Task: estimate the PET-OMAD-S (machine-learned potential) result for ordered Cs<sub>0.5</sub>K<sub>0.5</sub>H (space group P4/mmm).
Answer: unit cell volume 107.4 Å³ and number of atoms in the cell 4

Task: estimate the r2SCAN result for ErCu4P2 (space group P42/mnm, no. 136).
Answer: volume of the unit cell 193.5 Å³ and number of formula units Z 2

Q: What does PBEsol give for CuZnPb2O6 (space group R3)?
A: The unit-cell volume (hexagonal axes, Z = 3) is 365.3 Å³.

Q: What does PET-OMat-S (machine-learned potential) give for CuCd (space group Pm-3m)?
A: The cell volume V (Z = 1) is 32.58 Å³.